Simulation summary

mTASK gives MnTe<sub>8</sub>Ti (P422) a net magnetic moment of 0.40 μB per atom.
r²SCAN gives FeNi<sub>4</sub>Pt (Cmmm) a net magnetic moment of 1.11 μB per atom.
r2SCAN+U gives Na2PbUF8 (Pmmm) a net magnetic moment of 0.00 μB per atom.
r²SCAN predicts that As<sub>2</sub>Cr<sub>3</sub>V<sub>3</sub> (R32) has a net magnetic moment of 0.12 μB per atom.
PBEsol predicts that a (100) slab of Pd<sub>3</sub>Rh (I4/mmm) (film 3.9 angstroms in thickness) has a net magnetic moment of 0.00 μB per atom.
r²SCAN gives O<sub>12</sub>Sc<sub>6</sub>W (R-3) a net magnetic moment of 0.00 μB per atom.
r²SCAN gives B<sub>4</sub>CaFe<sub>4</sub> (P4<sub>2</sub>/n) a net magnetic moment of 0.00 μB per atom.
r²SCAN predicts that BaCo<sub>8</sub>P<sub>4</sub> (I4/m) has a net magnetic moment of 0.00 μB per atom.